At the r²SCAN+U+rVV10 level, triclinic K4MnRu4(CO3)8·8H2O [P-1] shows an elastic constant (C11) of 35.0 GPa, an elastic constant (C12) of 25.5 GPa, an elastic constant (C13) of 23.2 GPa, an elastic constant (C22) of 49.3 GPa, an elastic constant (C23) of 33.2 GPa and an elastic constant (C33) of 73.1 GPa.
According to r²SCAN+rVV10, monoclinic Nb2PtSe4S2 [C2/m] has an elastic constant (C46) of -4.7 GPa.
According to r²SCAN+rVV10, monoclinic Rb2SiS3 [C2/m] has an elastic constant (C11) of 38.3 GPa, an elastic constant (C12) of 5.7 GPa, an elastic constant (C13) of 15.5 GPa, an elastic constant (C22) of 47.9 GPa, an elastic constant (C23) of 9.4 GPa and an elastic constant (C33) of 46.2 GPa.
At the r²SCAN+rVV10 level, triclinic C4H9NOS2 [P-1] shows an elastic constant (C11) of 27.1 GPa, an elastic constant (C12) of 10.4 GPa, an elastic constant (C13) of 8.9 GPa, an elastic constant (C22) of 22.1 GPa, an elastic constant (C23) of 11.9 GPa and an elastic constant (C33) of 14.6 GPa.
According to r2SCAN, cubic TaNb2W [F-43m] has an elastic constant (C11) of 316 GPa, an elastic constant (C12) of 165 GPa and an elastic constant (C44) of 39.5 GPa.
At the r2SCAN level, orthorhombic BaPtAl2 [Cmcm] shows an elastic constant (C11) of 143 GPa, an elastic constant (C12) of 31.8 GPa, an elastic constant (C13) of 47.4 GPa, an elastic constant (C22) of 80.7 GPa, an elastic constant (C23) of 41.6 GPa and an elastic constant (C33) of 111 GPa.
At the r²SCAN+rVV10 level, triclinic IO3 [P-1] shows an elastic constant (C24) of 3.3 GPa, an elastic constant (C25) of -9.4 GPa, an elastic constant (C26) of -24.5 GPa, an elastic constant (C34) of 0.3 GPa, an elastic constant (C35) of -14.8 GPa and an elastic constant (C36) of -6.2 GPa.
At the r²SCAN+rVV10 level, monoclinic NiRhSe4 [P2/m] shows an elastic constant (C44) of 39.9 GPa, an elastic constant (C55) of 11.6 GPa, an elastic constant (C66) of 17.1 GPa, an elastic constant (C15) of 2.7 GPa, an elastic constant (C25) of -4.0 GPa and an elastic constant (C35) of 1.5 GPa.
At the r2SCAN level, orthorhombic Sc2Ge3 [Immm] shows an elastic constant (C11) of 145 GPa, an elastic constant (C12) of 67.5 GPa, an elastic constant (C13) of 57.8 GPa, an elastic constant (C22) of 130 GPa, an elastic constant (C23) of 39.0 GPa and an elastic constant (C33) of 194 GPa.
According to r2SCAN, triclinic Mn3Se4 [P-1] has an elastic constant (C11) of 73.4 GPa, an elastic constant (C12) of 35.3 GPa, an elastic constant (C13) of 27.1 GPa, an elastic constant (C22) of 103 GPa, an elastic constant (C23) of 36.1 GPa and an elastic constant (C33) of 71.9 GPa.
According to r2SCAN, Gd3Ni7B2 [P63/mmc] has an elastic constant (C11) of 238 GPa, an elastic constant (C12) of 94.9 GPa, an elastic constant (C13) of 91.3 GPa, an elastic constant (C33) of 255 GPa and an elastic constant (C44) of 63.9 GPa.
At the r2SCAN level, orthorhombic ScRhAl [Pnma] shows an elastic constant (C11) of 168 GPa, an elastic constant (C12) of 103 GPa, an elastic constant (C13) of 91.1 GPa, an elastic constant (C22) of 171 GPa, an elastic constant (C23) of 124 GPa and an elastic constant (C33) of 198 GPa.